Crystal, Symmetry, Theory, Unit cell volume (Z = 4) [Å³]
N1 Nb1, I4₁md, MACE-MPA-0 (machine-learned potential), 88.02